First-principles data

When orthorhombic K2CuP (space group #63) is calculated with r²SCAN+rVV10, the theoretical least direct gap is 1.36 eV.
When tetragonal Hf4MoGe3 (space group #140) is calculated with r2SCAN meta-GGA, the absorption of a small sphere in water (400 to 700 nm) is 13 μm²/μm³ and the absorption of a small sphere in water (700 to 1350 nm) is 5.3 μm²/μm³.
When Sr2CoNpO6 (space group P21/c) is calculated with r²SCAN+U, the energy above hull is 0.0 meV/atom and the density is 6.92 g/cm³.
We ran r2SCAN meta-GGA on orthorhombic LaRhAg (space group #51) and found that its interband ε2 (0.5 eV) is 36, its interband ε2 (0.75 eV) is 30, its interband ε2 (1 eV) is 27, its interband ε2 (1.25 eV) is 24, its interband ε2 (1.5 eV) is 27 and its interband ε2 (2 eV) is 20.
We ran r²SCAN+rVV10 with HSE06 band edges on the Y2SiO5 (−111)–Cu (001) interface and found that its electron barrier is 2.67 eV.
When monoclinic CrMo2Te6 (space group #12) is calculated with r²SCAN+rVV10, the states at the Fermi level is 0.31 per eV per atom.
When monoclinic BaTmFe4O7 (space group #4) is calculated with r²SCAN+U, the electron mass (along b) is 9.0 m_e and the electron mass (along [10−1]) is 40 m_e.
When monoclinic BiCoO(PO4) (space group #14) is calculated with r²SCAN+U, the bulk modulus is 89 GPa.
We ran r2SCAN meta-GGA on orthorhombic La12Ni5Ga (space group #71) and found that its formation energy is -0.25 eV/atom.
We ran SevenNet-l3i5 (machine-learned potential) on orthorhombic BaPbZr2O6 (space group #25) and found that its shear modulus (Hill average) is 62.04 GPa, its Young's modulus (Hill average) is 159.7 GPa, its Poisson's ratio (Hill average) is 0.287, its longitudinal speed of sound in a polycrystal is 5.553 km/s, its transverse speed of sound in a polycrystal is 3.036 km/s and its elastic Debye temperature is 405.4 K.
We ran r²SCAN shifted to the HSE06 gap on orthorhombic ErCmS3 (space group #63) and found that its refractive index at long wavelengths is 2.59, its electronic permittivity is 6.72, its refractive index at 589 nm is 2.80, its birefringence at long wavelengths is 0.103, its birefringence at 589 nm is 0.139 and its onset of direct absorption at 1 per μm is 2.61 eV.
We ran MS-PBEl on Mn6C (space group P-31m) and found that its density of states within about 0.2 eV of the Fermi level is 0.993 states/eV per atom.